ordered Hg$_{0.75}$Cd$_{0.25}$Se (space group Pmn2$_1$, no. 31) by r²SCAN+rVV10 => cell volume 461.9 Å³, number of atoms in the cell 16
face-centered cubic Ta by SCAN => unit cell volume 72.50 Å³, number of atoms in the cell 4
antiperovskite CMgNi$_3$ by PBEsol => volume of the conventional unit cell 53.74 Å³, number of atoms in the cell 5
GaIn$_3$N$_6$Y$_2$ (space group Cm, no. 8) by PBEsol => unit cell volume 371.1 Å³, number of atoms in the cell 24
Hg2PdCu3 (space group P-3m1) by PET-OMat-S (machine-learned potential) => unit cell volume 93.46 Å³, number of formula units Z 1
P$_2$PtTi$_3$ (space group Pnma, no. 62) by r²SCAN+rVV10 => conventional cell volume 721.4 Å³, number of atoms in the cell 48
Co$_4$MnNi$_3$ (space group P$\bar{4}$m2, no. 115) by MACE-MPA-0 (machine-learned potential) => unit cell volume 89.54 Å³, number of formula units Z 1
BaCu$_3$Rh$_2$ (space group P6/mmm, no. 191) by r²SCAN+SOC => unit-cell volume (6 atoms) 100.1 Å³